Computed values

monoclinic WMoO₆ (space group No. 14)
functional: r2SCAN
shear modulus: 75.7 GPa
Young's modulus: 148 GPa
Poisson ratio: -0.02
density: 6.06 g/cm³
hydrostatic bulk modulus: 44.6 GPa
universal anisotropy index: 0.74

monoclinic AuPu(PO₄)₂ (space group No. 12)
functional: r2SCAN
states at Fermi level with spin-orbit coupling: 0.31 per eV per atom

Sr3Ca3Zn2 (space group Pmmm)
functional: r2SCAN
formation energy: -0.1 eV per atom

tetragonal YRh₄Si₂ (space group No. 136), neutral Y-site vacancy, 28-atom cell
functional: LDA
density of states within about 0.4 eV of the Fermi level: 0.763 states/eV per atom

tetragonal Li₂LaPuO₂Se₂ (space group No. 99)
functional: r2SCAN
sizes of spin moments (with spin-orbit coupling, Pu): 4.20 μB
net spin moment (with spin-orbit coupling): 4.83 μB per formula unit

Y2ZnS4 (space group Fd-3m), holes
functional: r2SCAN+SOC
remark: The undoped crystal's own electrons and holes change the coefficient by 10 μV/K or more up to 10¹⁸ per cm³ at 900 K, and the second set's often at heavier doping and lower temperature too. Those values hang on the gap, and on giving electrons and holes the same relaxation time. r2SCAN usually makes a gap too narrow. HSE06 gives these bands a gap of 1.61 eV
highest power factor over relaxation time (with a coefficient of at least 100 microvolt per K, 300 K): 11 ×10¹⁰ W/(m K² s)

tetragonal Sm₂Ti₂O₅S₂ (space group No. 139), Ti on the Sm site
functional: r2SCAN with HSE06 band edges
remark: further charges may be stable
zero phonon line (hole capture at charge 0): 1.56 eV
relaxation energy (hole capture at charge 0): 0.46 eV
mean phonon energy (hole capture at charge 0): 56 meV
lower bound on the Huang Rhys factor (hole capture at charge 0): 8.2
classical barrier to nonradiative capture (hole capture at charge 0): 0.65 eV
emission peak if radiative (hole capture at charge 0): 1.09 eV

CaO (space group P63/mmc), temperature: 300, grain: 20
functional: Boltzmann equation in PET-MAD, on a structure that the potential relaxed and DFT didn't
mean lattice thermal conductivity at 300 K by the Boltzmann equation in a learned potential: 13.90 W/(m K)
lattice thermal conductivity in its best direction at 300 K by the Boltzmann equation in a learned potential: 14.54 W/(m K)
lattice thermal conductivity in its worst direction at 300 K by the Boltzmann equation in a learned potential: 12.62 W/(m K)
ratio of the best direction's lattice thermal conductivity to the worst's at 300 K by the Boltzmann equation in a learned potential: 1.15
mean lattice thermal conductivity with one isotope of each element at 300 K by the Boltzmann equation in a learned potential: 14.29 W/(m K)
mean width of the phonons, as a share of their frequency, at 300 K by the Boltzmann equation in a learned potential: 1.71 %
lab value: CaO (Fm-3m): thermal conductivity 14 W/(m K) (ceramic, pore-free)

triclinic MgZr₂SnO₆ (space group No. 2)
functional: r2SCAN+rVV10
formation energy: -3.1 eV per atom

HfZrV2O8 (space group P422)
functional: PBEsol
density of states within about 0.4 eV of the Fermi level: 0.304 states/eV per atom
spin polarisation near the Fermi level: 97.69 %
largest spin moment on one atom: 0.936 μB

orthorhombic Rh₂CuB (space group No. 63)
functional: r2SCAN
shear modulus: 82.2 GPa
Young's modulus: 220 GPa
Poisson ratio: 0.34
density: 10.1 g/cm³
hydrostatic bulk modulus: 225 GPa
universal anisotropy index: 0.77

orthorhombic SrCaRhCu (space group No. 38)
functional: r2SCAN
reflectance (450 nm): 44 %
reflectance (550 nm): 49 %
reflectance (633 nm): 54 %
reflectance (650 nm): 54 %

Cd3HgS3Se (space group Cm), Au substituting for Hg, 1 in 4
functional: r2SCAN
substitution energy: 1.4 eV

AgBi2VO6 (space group R3)
functional: r2SCAN
strongest infrared line: 618 cm-1
strongest infrared line's intensity: 4466 km/mol
total infrared intensity: 12623 km/mol
highest polar longitudinal frequency: 740 cm-1

Hf6RhSb2 (space group P-62m)
functional: r2SCAN
superconducting gap: 0.023 meV
London penetration depth: 66 nm
coherence length: 2900 nm
Sommerfeld coefficient with phonon enhancement: 15 mJ/(K² mol of formula units)
states of both spins at Fermi level: 0.50 per eV per atom
plasma energy: 3.5 eV

orthorhombic FePtO₄ (space group No. 65)
functional: r2SCAN+U
colour CIELAB (L*): 55
colour CIELAB (a*): 1
colour CIELAB (b*): -8
colour CIELAB (C*): 8

tetragonal YbRh₂Si₂ (space group No. 139)
functional: r2SCAN
states at Fermi level with spin-orbit coupling: 1.10 per eV per atom

(110) tetragonal BaAl₂Se₄ surface (space group No. 125), terminated by half a layer of Ba, with Se beneath
functional: r2SCAN+rVV10
outer atoms move out from slab middle (Ba): -0.49 Å

monoclinic Ag₂HgGeS₄ (space group No. 7)
functional: r2SCAN
electronic permittivity: 7.34
lowest optical vibration at Γ: 23 cm⁻¹
highest vibration at Γ, with the longitudinal shift: 390 cm⁻¹
largest principal static permittivity: 13.4

orthorhombic Sr₂Zn₂Sn₃ (space group No. 63)
functional: r2SCAN
permittivity at 633 nm (ε1): 1.8
permittivity at 633 nm (ε2): 27

monoclinic Bi₃Sb₂ (space group No. 8)
functional: r2SCAN+rVV10
volume: 34 Å³ per atom

Cs2PoO3 (space group P321)
functional: r2SCAN+SOC
valence spin splitting: 2 meV
conduction spin splitting: 0.00 meV

orthorhombic ScSi (space group No. 62)
functional: r2SCAN
elastic constant (C11): 180 GPa
elastic constant (C12): 71.7 GPa
elastic constant (C13): 55.0 GPa
elastic constant (C22): 222 GPa
elastic constant (C23): 42.0 GPa
elastic constant (C33): 225 GPa

SnTcBr6 (space group C2/m)
functional: r2SCAN+rVV10
sizes of spin moments (with spin-orbit coupling, Tc): 2.08 μB